* Cr2S2IBr (Pmm2), at 300 K: r2SCAN+rVV10 median speed (heat carriers along the worst direction) 0.86 km/s, median lifetime (heat carriers along the worst direction) 25 ps
* NiLiTe₂ (R3̄m, No. 166): r2SCAN formation energy -0.42 eV/atom
* NbCa₂K₃O₆ (C2/m, No. 12): r2SCAN shifted to the HSE06 gap onset of direct absorption at 1 per μm 5.52 eV, theoretical onset above band gap 0.29 eV, onset of direct absorption at 10 per μm 5.60 eV, direct absorption at 589 nm 0.00 per μm, efficiency of an ideal solar cell 0.5 μm thick by direct absorption 0.0 %
* SnNb₂Hf (P4/mmm, No. 123): r2SCAN formation energy -0.20 eV/atom
* Ca2Pd3 (Cmce): MS-PBEl density of states within about 0.2 eV of the Fermi level 0.307 states/eV per atom
* ThCe₂Sr₃N₆ (C2/m, No. 12): HSE06 theoretical least direct gap 2.03 eV, theoretical band gap with spin-orbit coupling 1.85 eV, theoretical least direct gap with spin-orbit coupling 1.85 eV
* Ca3Ti2Si3O12 (Ia-3d): r2SCAN+U mean Bader charge (Ca) 1.62 e, mean Bader charge (Ti) 2.11 e, mean Bader charge (Si) 3.30 e, mean Bader charge (O) -1.58 e
* AgYCa₂ (P4mm, No. 99): r2SCAN hydrostatic bulk modulus 30.2 GPa
* TiSc₂N₃ (P3̄m1, No. 164), spin-orbit: if heavy: anisotropic Eliashberg theory in r2SCAN superconducting temperature by anisotropic Eliashberg theory in r2SCAN, with any correction for spin-orbit coupling 0.4 K
* Bi₂Sn₂TeS₄ (Cm, No. 8): r2SCAN formation energy -0.37 eV/atom
* GaZnAgTe₃ (Cm, No. 8), Mg-for-Ga substitution, at the allowed chemical potentials that minimize its formation energy: r2SCAN+rVV10 with HSE06 band edges (remark: further charges may be stable) formation energy with Fermi level at valence band top (charge -1) 0.55 eV
* HfCuTlS₃ (Cmcm, No. 63), Ta-for-Hf substitution, sublattice concentration 1/6: BEEF-vdW theoretical widest gap near the Fermi level 0.638 eV, theoretical gap between filled and empty levels 0.000 eV